Simulation summary

Pd4Cu2AgH3 (I4mm) by r2SCAN+rVV10 => volume of the unit cell 212.2 Å³, number of atoms in the cell 20
51R-SiC (R3m) by Tersoff (force field) => volume of the conventional unit cell (hexagonal axes, 102 atoms) 1029 Å³, volume per atom 10.08 Å³
Ag8Au3Cu (C2/m) by PBEsol => volume of the unit cell (Z = 2) 391.4 Å³
BiAu3La3SbPH3 (R3) by SevenNet-0+D3(BJ) (machine-learned potential) => cell volume (hexagonal axes, Z = 3) 706.8 Å³
SrNbVO6 (C2/c) by r2SCAN => unit cell volume (36 atoms) 512.3 Å³
Sr3Sc2O6 (I4/mmm) by r2SCAN => unit cell volume 332.7 Å³, number of atoms in the cell 22
In2GaAsBi2 (Imm2) by PBEsol => unit-cell volume 387.1 Å³, number of atoms in the cell 12
La2PAs (Imma) by PBEsol => cell volume V 883.0 Å³, number of formula units Z 8
norbergite-type Al3BO6 by r2SCAN => cell volume V 330.4 Å³, number of formula units Z 4
Zr4C3N (Pm-3m) by PBEsol => volume of the conventional unit cell (8 atoms) 99.95 Å³
ZrPt5Ag2 (I4/mmm) by EAM (force field) => volume of the conventional unit cell (16 atoms) 260.6 Å³
La2Ru2Ga (C2/c) by MACE-MPA-0 (machine-learned potential) => unit cell volume 441.6 Å³, number of atoms in the cell 20
PdRh2La2 (P4/mbm) by PBEsol => unit cell volume (10 atoms) 209.3 Å³, volume per atom 20.93 Å³
SnNaN (P6_3mc) by PBE => conventional cell volume 109.3 Å³, number of atoms in the cell 6, volume per atom 18.21 Å³
S2O2Cl5 (R3) by r2SCAN+D4 => unit-cell volume (hexagonal axes) 1319 Å³, number of atoms in the cell 54
Ta2Al3C4 (P63/mmc) by PBE => conventional cell volume 203.2 Å³, number of atoms in the cell 18, volume per atom 11.29 Å³